DFT results

## Co3Ir (space group Pmm2)
r2SCAN results
cell volume V (Z = 1): 47.20 Å³

## hexagonal vanadium disilicide
PET-OMATPES (a learned potential that was trained on r²SCAN), at its own relaxed structure and not DFT's results
conventional cell volume (9 atoms): 112.8 Å³

## zinc-blende lead telluride
r²SCAN+D3(BJ) results
cell volume V (8 atoms): 379.5 Å³

## InSc7O12 (space group Pm)
PBEsol results
conventional cell volume (Z = 1): 207.6 Å³

## D019 PtCo3 (space group P6_3/mmc)
r2SCAN results
conventional cell volume: 95.92 Å³
number of atoms in the cell: 8

## La4Cu2Te3 (space group C2/m)
r2SCAN results
cell volume V: 538.7 Å³
number of formula units Z: 2
volume per atom: 29.93 Å³

## CaZrPt2As2 (space group P63/mmc)
r2SCAN results
volume of the unit cell (12 atoms): 237.0 Å³

## AuCuNi6Hf8 (space group Cm)
PET-OMat-S (machine-learned potential) results
unit cell volume: 537.5 Å³
number of formula units Z: 2

## AlScN2 (space group R-3m)
PBE results
volume of the unit cell (hexagonal axes): 119.6 Å³
number of formula units Z: 3

## GeAsS3Cl (space group P-3)
HSE06+D3 results
volume of the unit cell: 294.5 Å³
number of atoms in the cell: 12

## rock-salt lanthanum phosphide (space group Fm-3m)
revTPSS results
volume of the unit cell: 219.8 Å³
number of formula units Z: 4

## PtPdLa4I2 (space group P2/m)
r²SCAN+rVV10 results
unit cell volume: 261.0 Å³
number of formula units Z: 1

## Rh3NbTi2As3 (space group Imm2)
r2SCAN results
unit cell volume: 307.3 Å³
number of formula units Z: 2
volume per atom: 17.07 Å³

## NaBiMo2O8 (space group I-4)
r²SCANh results
cell volume (24 atoms): 314.2 Å³
volume per atom: 13.09 Å³

## Sr4O2SBr2 (space group C2/m)
r2SCAN results
remark: doubtful: two programs disagree under PBEsol
volume of the conventional unit cell: 483.9 Å³
number of atoms in the cell: 18

## Ga2IrRu (space group Fm-3m)
r2SCAN results
unit cell volume: 217.4 Å³
number of formula units Z: 4